Simulation summary

Task: estimate the DFT-r2SCAN result for Sc3Zr6In intermetallic [P21/m].
Answer: net spin moment 0.00 Bohr magnetons per atom

Q: What does r²SCAN+rVV10 give for TlMnCrO4 (thallium manganese chromium oxide) [P1]?
A: The mean atomic volume is 14.5 Å^3/atom.

Q: What does vdW-DF2 give for NbW3 [P4/mmm]?
A: The mean atomic volume is 17.4 Å^3/atom.

Task: estimate the DFT-r2SCAN result for MgAgAs-type LuNiSb.
Answer: calculated energy band gap 0.31 eV

Q: What does DFT-r2SCAN give for Li2ThMoN4 (lithium thorium molybdenum nitride) [I-42m]?
A: The calculated energy band gap is 2.14 eV.

Task: estimate the the Bethe-Salpeter equation (on r²SCAN's bands) result for perovskite potassium magnesium hydride.
Answer: E_b^BSE (lowest singlet exciton) 0.847 eV, energy separation from S_1 to the first bright excitonic state 0.000 meV, total oscillator strength density of the lowest-lying bright exciton 50.67 per nm³ and E(S_1) − E(T_1) 583.5 meV

Q: What does rigid-ion Morse (force field) give for MgZnO2 (magnesium zinc oxide) [R3m] (uniaxial [11-20] strain of +2.25%)?
A: The mean atomic volume is 11.9 Å^3/atom.

Task: estimate the DFT-PBEsol result for LaAl2Ge2 [P-3m1] (-2% uniaxial strain along [0001]).
Answer: density of states within about 0.2 eV of the Fermi energy 0.360 states/eV per atom, direction-averaged ω_p 4.408 eV, Drude ħω_p (ab-plane component) 5.224 eV, c-axis Drude plasma frequency 1.925 eV, ρ_0λ averaged over transport directions 17.97 10⁻¹⁶ Ω m² and (ρλ)_ab 13.13 10⁻¹⁶ Ω m²

Task: estimate the DFT-PBEsol result for LiLaTi2O6 (lithium lanthanum titanium oxide) [R3].
Answer: calculated energy band gap 2.69 eV

Q: What does Tersoff (force field) give for zincite (zinc monoxide) (+2.4% equibiaxial strain in (0001))?
A: The E_strained − E_unstrained is 9.360 meV/atom and the average in-plane stress (tensile positive) is 5.282 GPa.

Task: estimate the DFT-r2SCAN result for CaBe2Si2 [I4/mmm].
Answer: D_calc 2.52 g/cm3, cohesive energy 4.06 eV atom⁻¹ and density of states at the Fermi level 0.186 per eV per atom

Q: What does r²SCAN+rVV10 give for PbBr2 [P-62m]?
A: The D_calc is 6.99 g/cm3, the E_hull (compound itself excluded from the hull) is 27 meV/atom and the cohesive energy is 3.05 eV atom⁻¹.
Experimentally, PbBr2 (Pnma) has a density of 6.66 g/cm³ (given as specific gravity) and a cohesive energy of 2.4 eV per atom.

Task: estimate the DFT-r2SCAN result for NaPtGe (sodium platinum germanide) [Pnma].
Answer: hyperbolic bandwidth 0.00 eV, C* 7, lightness L* 81, a* (redness/greenness) -4, CIE 1976 colour parameter b* 5 and smallest eigenvalue of the plasma frequency tensor 3.87 eV

Q: What does DFT-PBEsol give for L11 PtCu [R-3m] (+3% equibiaxial strain in (0001))?
A: The strain along the (0001) plane normal is -2.450 %.

Task: estimate the DFT-r2SCAN result for LaMgSi (lanthanum magnesium silicide) [P63/mmc].
Answer: mean atomic volume 25.2 Å^3/atom

Q: What does RPBE give for BaRu2Sb2 (barium ruthenium antimonide) [I4/mmm] (compare: mixture)?
A: The GGA-RPBE atomic volume is 25.62 Å^3/atom and the E_form (GGA-RPBE) is -0.411 eV atom⁻¹.

Task: estimate the DFT-HSE06 result for Ca2(CN2)F2 [P-3m1].
Answer: calculated min. direct gap 5.34 eV, D_calc 2.63 g/cm3 and E_hull (compound itself excluded from the hull) 10 meV/atom

Task: estimate the DFT-HSE06 result for TiPN3 [C2/m].
Answer: calculated min. direct gap 1.77 eV

Task: estimate the DFT-r2SCAN result for cubic calcium metastannate.
Answer: heat of formation -2.33 eV atom⁻¹

Task: estimate the DFT-r2SCAN result for LaNi2Al3 intermetallic [P6/mmm].
Answer: 300 K resistivity of 8-nm-wide square nanowires calculated with the r²SCAN functional 30.5 micro-ohm cm

Task: estimate the r²SCAN+rVV10 result for sodium metaborate [P21/c].
Answer: D_calc 2.71 g/cm3, E_hull (compound itself excluded from the hull) 38 meV/atom and cohesive energy 5.71 eV atom⁻¹
In the lab, NaBO2 (hexagonal, R-3c) shows a density of 2.46 g/cm³ (293 K).

Q: What does DFT-HSE06 give for trigonal rubidium hexafluorogermanate?
A: The heat of formation is -2.87 eV atom⁻¹.

Task: estimate the DFT-r2SCAN result for monoclinic V6C5 [C2/m].
Answer: D_calc 5.70 g/cm3, E_hull (compound itself excluded from the hull) -21 meV/atom, cohesive energy 6.67 eV atom⁻¹ and density of states at the Fermi level 0.56 per eV per atom

Task: estimate the DFT-r2SCAN result for double perovskite Ba2CdTeO6.
Answer: heat of formation -2.17 eV atom⁻¹

Q: What does DFT-PBEsol give for Hf3N2S [P-6m2]?
A: The ρ(300 K) is 26.8 micro-ohm cm.

Q: What does DFT-PBE give for Li4SeS [R-3m] ((1,1) superlattice)?
A: The low-frequency dielectric constant is 8.1.

Task: estimate the vdW-DF-cx result for L12 TiPd3 (uniaxial [001] strain of -1.6%) (remark: doubtful).
Answer: density of states within about 0.2 eV of the Fermi energy 0.344 states/eV per atom

Q: What does DFT-r2SCAN give for hexagonal lanthanum trihydroxide?
A: The heat of formation is -2.09 eV atom⁻¹.
When it is measured, the formation enthalpy is -1408.7 kJ/mol (298 K).

Task: estimate the r²SCAN+U result for Mn2FeOF5 [Pmn21].
Answer: largest altermagnetic band splitting 0.02 eV, average AM spin splitting 0.002 eV and altermagnetic (AM) stabilisation energy ΔE = min(E_non-AM) − min(E_AM) 3.5 meV per magnetic atom

Task: estimate the r²SCAN+rVV10 result for HgUO4 (mercury uranium oxide) [Cmmm].
Answer: bulk elastic modulus 86 GPa

Q: What does r²SCAN+rVV10 give for Rb3LiBe4As4 (rubidium lithium beryllium arsenide) [Cm]?
A: The D_calc is 3.30 g/cm3, the E_hull (compound itself excluded from the hull) is 53 meV/atom and the cohesive energy is 3.17 eV atom⁻¹.

Q: What does WC give for Ti2AlN (titanium aluminum nitride) [P63/mmc] (under 5 GPa)?
A: The density of states within about 0.2 eV of the Fermi energy is 0.449 states/eV per atom.